Calculated properties

InAlPAs (Pmm2), +5.4% [100]/[010] shear strain | r2SCAN0 | computed energy gap: 2.44 eV
VW$_2$MoC$_4$ (Pmm2) | GGA-PBE | computed energy gap: 0.00 eV
SnMoO$_4$ (P2$_1$3) | HSE | computed energy gap: 3.85 eV
CsNbPo$_3$ (P6$_3$/mmc) | r2SCAN+rVV10 | computed energy gap: 0.00 eV